With LDA (VWN), we obtain for cesium potassium vanadium fluoride (Cs₂KVF₆) (Fm-3m) a magnetic moment of 2.0 μB per formula unit.